N3Ta2V (P-6m2, #187), C incorporated on the N sublattice (next to 6 Ta), on 1 of 12 sublattice sites / PBEsol+DMFT / largest screened d-shell local moment in the paramagnetic phase 0.105 μB / largest instantaneous d-electron local moment 1.686 μB
AuCu2InS4 (I-42m, #121), neutral missing Au atom, supercell of 32 atoms / PBEsol+DMFT / largest screened d-shell local moment in the paramagnetic phase 0.025 μB / largest instantaneous d-electron local moment 0.457 μB
Pd6MnNiS8 (P2/m) / PBEsol+DMFT / largest screened d-shell local moment in the paramagnetic phase 4.112 μB / largest instantaneous d-electron local moment 4.206 μB
InOTi3 (Cmcm, #63) / PBEsol+DMFT / largest screened d-shell local moment in the paramagnetic phase 0.246 μB / largest instantaneous d-electron local moment 1.651 μB / quasiparticle mass enhancement 1.311
orthorhombic MnCoSi (Pnma), -2% uniaxial strain along [010] / PBEsol+DMFT / largest screened d-shell local moment in the paramagnetic phase 2.862 μB / largest instantaneous d-electron local moment 3.175 μB
NbS2 (R-3m, #166), pressurized to 1 GPa / PBEsol+DMFT / largest screened d-shell local moment in the paramagnetic phase 0.145 μB / largest instantaneous d-electron local moment 1.675 μB / quasiparticle mass enhancement 1.115
Al3Ir2Mn (P4/mmm, #123), Pb incorporated on the Al sublattice (8-fold site), on 1 of 12 sublattice sites / PBEsol+DMFT / largest screened d-shell local moment in the paramagnetic phase 2.616 μB / largest instantaneous d-electron local moment 2.987 μB
Ta8V (I4/mmm, #139) / PBEsol+DMFT / largest screened d-shell local moment in the paramagnetic phase 0.576 μB / largest instantaneous d-electron local moment 1.942 μB / quasiparticle mass enhancement 1.103
BTi (Pnma, #62), (010) biaxial strain, ε = -1.2% / PBEsol+DMFT / largest screened d-shell local moment in the paramagnetic phase 0.070 μB / largest instantaneous d-electron local moment 1.577 μB / quasiparticle mass enhancement 1.143
Br2Ca3Fe2O5 (I4/mmm, #139) / PBEsol+DMFT / largest screened d-shell local moment in the paramagnetic phase 4.600 μB / largest instantaneous d-electron local moment 4.636 μB
Ta3V(110) surface (Fm-3m, #225), 6.8 Å thick film / PBEsol+DMFT / largest screened d-shell local moment in the paramagnetic phase 0.670 μB / largest instantaneous d-electron local moment 2.062 μB / quasiparticle mass enhancement 1.200
Co2Au6Ni (Fmmm) / PBEsol+DMFT / largest screened d-shell local moment in the paramagnetic phase 1.814 μB / largest instantaneous d-electron local moment 1.938 μB